At the r2SCAN+rVV10 level, Fd-3m LaNi2(111) on Fm-3m Cu(111), fit 4 shows a shortest distance across of 2.36 Å and a contact potential of -1.84 eV. At the r2SCAN level, Sc2Pd8P (space group Immm) shows an absorption of a small sphere in water (400 to 700 nm) of 13 μm²/μm³ and an absorption of a small sphere in water (700 to 1350 nm) of 5.5 μm²/μm³. According to r2SCAN+SOC, CB electrons in hexagonal antiperovskite Ba3BiN (remark: The undoped crystal's own electrons and holes change the coefficient by 10 μV/K or more up to 10¹⁸ per cm³ at 900 K, and the second set's often at heavier doping and lower temperature too. Those values hang on the gap, and on giving electrons and holes the same relaxation time. r2SCAN usually makes a gap too narrow. HSE06 gives these bands a gap of 0.99 eV) has a Seebeck coefficient at 300 K (doping 1e+18 per cm³) of -447 μV/K, a Seebeck coefficient at 300 K (doping 1e+19 per cm³) of -262 μV/K, a Seebeck coefficient at 300 K (doping 1e+20 per cm³) of -114 μV/K and a Seebeck coefficient at 300 K (doping 1e+21 per cm³) of -49 μV/K. At the r2SCAN level, Y3NiGa2Al3 (space group P-62m) shows an interband ε2 (0.5 eV) of 36, an interband ε2 (0.75 eV) of 31, an interband ε2 (1 eV) of 24, an interband ε2 (1.25 eV) of 24, an interband ε2 (1.5 eV) of 31 and an interband ε2 (2 eV) of 22. According to r2SCAN, Sr2Pd3CuGa4 (space group P-4m2) has an electrons per atom (filled shells, Ga 4p) of 2.3 and a band centre from the Fermi level (filled shells, Ga 4p) of -2.60 eV. At the r2SCAN+rVV10 level, In2SiS3 (space group P-1) shows an elastic constant (C24) of -2.5 GPa, an elastic constant (C25) of 0.6 GPa, an elastic constant (C26) of -4.6 GPa, an elastic constant (C34) of -0.3 GPa, an elastic constant (C35) of 3.5 GPa and an elastic constant (C36) of -0.1 GPa. At the r2SCAN level, Fe2GaAl (space group P4/mmm) shows a shear modulus of 80.7 GPa, a Young's modulus of 203 GPa, a Poisson ratio of 0.26, a density of 6.77 g/cm³, a hydrostatic bulk modulus of 141 GPa and a universal anisotropy index of 1.5. At the r2SCAN with HSE06 band edges level, the YNi3/GaN (000-1) interface (remark: this method failed its lab check) shows an electron barrier of 0.84 eV and a hole barrier of 2.31 eV. According to r2SCAN, the (100) surface of BaSi2O2N2 (space group Pbcn) (top layer half a layer of Ba, then O) has an outer atoms move out from slab middle (Ba) of -0.60 Å. According to r2SCAN, La2Ga3Ge4 (space group Cmce) has a colour CIELAB (L*) of 84, a colour CIELAB (a*) of 0.00, a colour CIELAB (b*) of 0.00 and a colour CIELAB (C*) of 0.00. At the r2SCAN level, PdCuZnAl (space group P4mm) shows a resistivity times mean free path along worst axis of 9.01 ×10⁻¹⁶ Ω m². At the r2SCAN, at 300 K with vibrations level, CrN2 (space group P63/mmc) shows a volume at 300 K with vibrations by r2SCAN of 7.86 Å³ per atom. At the r2SCAN level, the Mössbauer signal from 193Ir nuclei in HfRhIrGa (space group I-4m2) shows an isomer shift against Ir metal (Ir) of 0.23 mm/s. According to r2SCAN, Ti4ZnGaN2 (space group P-6m2) has a shear modulus of 113 GPa, a Young's modulus of 275 GPa, a Poisson ratio of 0.22, a density of 5.69 g/cm³, a hydrostatic bulk modulus of 162 GPa and a universal anisotropy index of 0.05. According to r2SCAN+rVV10, amorphous Hf59Zr41 oxide (remark: a learned potential made the glass) has a harmonic heat capacity (500 K) of 0.382 J/(g K) and a harmonic heat capacity (600 K) of 0.395 J/(g K). According to HSE06, ordered La3PTe0.5Se1.5 (space group C2/m) has a computed band gap with spin-orbit coupling of 0.00 eV.